Calculated properties

With PBEsol+DMFT, we obtain for orthorhombic Fe2CoNiB4 in Amm2, #38 (-1% (010) biaxial strain) a Sommerfeld coefficient of 37.440 mJ/(mol K²).